Simulation summary

| formula | space group | method | result |
|---|---|---|---|
| strontium nitride (Sr3N2) | R-3, #148 | r²SCAN | fraction of incident sunlight absorbed by an opaque specimen 75 %; visible transmittance T_vis at a film thickness of 10 nm 57 %; spectral width of the indefinite-permittivity range 0.00 eV; mean imaginary part of the interband dielectric function from 800 to 2500 nm 2.8 |
| TaInNiSe3 | P21/m, #11 | r²SCAN | fraction of incident sunlight absorbed by an opaque specimen 62 %; visible transmittance T_vis at a film thickness of 10 nm 32 %; spectral width of the indefinite-permittivity range 0.00 eV; mean imaginary part of the interband dielectric function from 800 to 2500 nm 7.4 |
| AsTeO5 | C2/c, #15 | r²SCAN | fraction of incident sunlight absorbed by an opaque specimen 77 %; visible transmittance T_vis at a film thickness of 10 nm 95 %; spectral width of the indefinite-permittivity range 1.06 eV; mean imaginary part of the interband dielectric function from 800 to 2500 nm 4.5 |
| Rh3HfB | Pm-3m, #221 | r²SCAN | fraction of incident sunlight absorbed by an opaque specimen 47 %; visible transmittance T_vis at a film thickness of 10 nm 28 %; mean imaginary part of the interband dielectric function from 800 to 2500 nm 26 |
| Lu3C2H | Immm, #71 | r²SCAN | fraction of incident sunlight absorbed by an opaque specimen 64 %; visible transmittance T_vis at a film thickness of 10 nm 43 %; spectral width of the indefinite-permittivity range 0.00 eV; mean imaginary part of the interband dielectric function from 800 to 2500 nm 9.4 |
| AgSmSi | P-62m, #189 | r²SCAN | fraction of incident sunlight absorbed by an opaque specimen 51 %; visible transmittance T_vis at a film thickness of 10 nm 23 %; spectral width of the indefinite-permittivity range 0.00 eV; mean imaginary part of the interband dielectric function from 800 to 2500 nm 20 |
| Ga2La4C | I4/mmm, #139 | r²SCAN | fraction of incident sunlight absorbed by an opaque specimen 45 %; visible transmittance T_vis at a film thickness of 10 nm 22 %; spectral width of the indefinite-permittivity range 0.00 eV; mean imaginary part of the interband dielectric function from 800 to 2500 nm 27 |
| PdLaSb | P63/mmc, #194 | r2SCAN+rVV10 | fraction of incident sunlight absorbed by an opaque specimen 52 %; visible transmittance T_vis at a film thickness of 10 nm 31 %; spectral width of the indefinite-permittivity range 0.00 eV; mean imaginary part of the interband dielectric function from 800 to 2500 nm 11 |
| BiTl3Po | P21/m, #11 | r2SCAN+rVV10 | fraction of incident sunlight absorbed by an opaque specimen 43 %; visible transmittance T_vis at a film thickness of 10 nm 17 %; spectral width of the indefinite-permittivity range 0.00 eV; mean imaginary part of the interband dielectric function from 800 to 2500 nm 25 |
| Pd2Ni2Ti3P4 | Pm, #6 | r²SCAN | fraction of incident sunlight absorbed by an opaque specimen 46 %; visible transmittance T_vis at a film thickness of 10 nm 23 %; spectral width of the indefinite-permittivity range 0.00 eV; mean imaginary part of the interband dielectric function from 800 to 2500 nm 33 |